According to DFT (r2SCAN), Zr3Nb4N8 (P2/m) has a total spin moment of 0.00 μB per formula unit.

According to r²SCAN+rVV10, Eu3Au2Zn2Sb4 (P-3m1) (remark: the magnetic order is undecided) has a magnetic moment of 0.00 μB/formula unit.

At the r²SCAN+rVV10 level, La6YBiO12 (R-3) shows a net magnetic moment of 0.00 μB per formula unit.

At the vdW-DF2 level, B20 FeSi shows a total magnetic moment of 0.00 μB/formula unit.

At the DFT (r2SCAN) level, ThZrN2 (R-3m) shows a magnetic moment of 0.00 μB per formula unit.

At the mBEEF level, PuTe (Pm-3m) shows a magnetic moment per formula unit of 6.00 μB.

According to MS-PBEl, TaFeNiGa (I-4m2) (remark: another spin order may be lower) has a magnetic moment per formula unit of 1.97 μB.

At the DFT (PBEsol) level, MgCrO2 (R-3m) (remark: not the ground state; doubtful) shows a total magnetic moment of 2.18 μB per formula unit.

According to r²SCAN+U, Sr12CoMo11O48 (C2) has a total spin moment per formula unit of 1.00 μB.

According to DFT (r2SCAN), Os2HfSi (Fm-3m) has a total magnetic moment per formula unit of 0.00 μB.

According to hybrid DFT (HSE06), chalcopyrite CdSnAs2 (I-42d) has a net magnetic moment of 0.00 μB/formula unit.

According to r²SCAN+rVV10, GdSb8(BF4)7F36 (Pm) (remark: the magnetic order is undecided) has a net magnetic moment of 7.00 μB/formula unit.

According to DFT (r2SCAN), Lu2(HPO3)3 (Pnma) has a magnetic moment of 0.00 μB/formula unit.

According to r²SCAN+U, CaMoO3 (Pnma) has a total magnetic moment of 0.00 μB per formula unit.

At the DFT (r2SCAN) level, YRhP (P213) shows a net moment per formula unit of 0.00 μB.

At the BEEF-vdW level, Pt4NiCu5 (C2/m) (remark: another spin order may be lower) shows a magnetic moment of 0.97 μB per formula unit.